## CsYV2O6 (space group P4/mmm)
PET-OMat-S (machine-learned potential) results
volume of the conventional unit cell (10 atoms): 123.0 Å³

## MoN2Nb (space group Pmm2)
revTPSS results
volume of the conventional unit cell (Z = 1): 41.81 Å³